| Crystal | Symmetry | System | Theory | Remark | E_f [eV per atom] |
|---|---|---|---|---|---|
| Ca3ZnN2O | P4/mmm | - | WC | - | -1.42 |
| Cu8Ge | I4/mmm | - | PET-OMat-S (machine-learned potential) | - | 0.00 |
| In4Au2Pd | R-3m | - | r2SCAN meta-GGA | - | -0.35 |
| PtTaHfSe6 | P3m1 | - | DFT (PBEsol) | doubtful: it includes the strain energy of another functional's geometry | -0.81 |
| NbSBr2 | C2 | - | rev-vdW-DF2 | - | -1.07 |
| MnLaNP | P4/nmm | FM | RPA@PBEsol | doubtful: it includes the strain energy of another functional's geometry | -1.12 |
| CuS2BrO8 | C2/m | - | r2SCAN+rVV10 | - | -0.96 |
| AuLi3Cl4 | R3m | - | r2SCAN+SOC | - | -1.52 |